| Crystal | Space group | Theory | Remark | Total spin moment [μB per formula unit] |
|---|---|---|---|---|
| TiGaO3 | R3c | DFT (r2SCAN) | another spin order may be lower | 1.0 |
| chalcopyrite GaAgTe2 | - | DFT (r2SCAN) | - | 0.00 |
| Sc2CuO4 | P4/ncc | hybrid DFT (HSE06) | not the ground state | 1.00 |
| cubic ZnIrNiTi | F-43m | DFT (r2SCAN) | - | 0.37 |
| hexagonal MoIn4Ni8Te8 | P63/mmc | r²SCAN+rVV10 | - | 0.00 |
| monoclinic Zn3CdAs2I2 | C2 | hybrid DFT (HSE06) | - | 0.00 |
| epsilon-Yb2S3 | - | DFT (r2SCAN) | - | 0.00 |
| rhombohedral Ti2PS2 | R-3m | DFT (r2SCAN) | - | 0.00 |